Y4AlO6(AsO4) (Cc), neutral point defect Vac_O, O-rich | r2SCAN | defect formation energy 2.59 eV
C6NH6Br3 (P21/m), neutral point defect Vac_C (site 6 of 6), 32-atom cell, from the pure elements | rev-vdW-DF2 | defect formation energy 3.84 eV